First-principles data

[HSE06] CdBeTe2 (space group I-42d), interstitial Cd: (2+/+) double donor level above the valence band = 1.12 eV, (2+/+) double donor level below the conduction band = 1.61 eV, (+/0) donor level above the valence band = 1.64 eV, (+/0) donor level below the conduction band = 1.09 eV, (0/2-) transition level above the valence band = 2.46 eV, (0/2-) transition level below the conduction band = 0.28 eV
[r2SCAN] Mg₃HgS₄ (space group P4̄3m): powder d_eff = 6.58 pm/V, maximum SHG coefficient d for parallel pump and harmonic polarizations = 8.99 pm/V, refractive index (RI) = 2.15, Miller coefficient = 0.139 pm/V
[r2SCAN] Ti₁₂Al₃Sn (space group Pmmm): local magnetic moment on Sn = -0.04 Bohr magnetons
[r2SCAN+rVV10] Cs2CuNbS4 (space group Fddd): hole effective mass along [100] = 1.1 m0, hole effective mass along the b axis = 8.1 m0, hole effective mass along c = 32 m0
[r2SCAN] Na₄RuH₆ (space group R3̄c), T = 300 K: median velocity of the phonons responsible for heat conduction = 2.6 km/s
[PBEsol] SrEuAu4Sn4 (space group P4mm): formation energy per atom = -0.59 eV atom⁻¹
[MACE-MPA-0 (machine-learned potential)] K₃ScCl₆ (space group R3̄), [0001] axis strained uniaxially by +0.8%: lowest q = 0 optical phonon frequency ν_opt (minus sign if imaginary) = 44.69 cm-1
[TM] Mg₆RhAg (space group I4/mmm): electronic density of states near the Fermi level (within about 0.2 eV) = 0.346 states/eV per atom
[r2SCAN] BaGa₃AlThN₆ (space group P1): net magnetization = 0.00 Bohr magnetons per atom
[r2SCAN] SrAcB₁₂ (space group Fm3̄m): ε2^inter(0.5 eV) = 28, ε2^inter(0.75 eV) = 4.9, ε2^inter(1 eV) = 1.8, ε2^inter(1.25 eV) = 0.85, ε2^inter(1.5 eV) = 0.50, ε2^inter(2 eV) = 0.45
[r2SCAN] InAlF₄ (space group I4/mcm): per-atom electron population of the occupied F(2p) states = 5.7, VBM-referenced center of mass of the occupied F 2p partial DOS = -4.37 eV
[r2SCAN] MgPd14In (space group P4/mmm): unscreened Drude plasma energy = 4.74 eV, smallest principal Drude plasma energy ħω_p = 4.20 eV, −ε1/ε2 at 633 nm = 0.68, solar absorptance αs (opaque) = 29 %, visible light transmittance of a 10 nm film = 25 %, spectral extent of optical hyperbolicity = 0.00 eV
[PBEsol] In₂Al₂As₃Sb (space group Cm): lowest q = 0 optical phonon frequency ν_opt (minus sign if imaginary) = 42.16 cm-1
[r2SCAN+rVV10] C₁₈H₅₄B₂P₂Si₄ (space group P1̄): elastic stiffness constant C11 = 20.4 GPa, elastic stiffness constant C12 = 3.5 GPa, elastic stiffness constant C13 = 5.5 GPa, elastic stiffness constant C22 = 20.1 GPa, elastic stiffness constant C23 = 6.3 GPa, elastic stiffness constant C33 = 16.9 GPa
[r2SCAN] B2 LuIr: Re εr at 633 nm wavelength = -11, imaginary part of the dielectric function at 633 nm = 10
[r2SCAN] La₂Pt₄Ge₃Bi (space group P4̄m2): ε2^inter(3 eV) = 9.7, ε2^inter(5 eV) = 9.5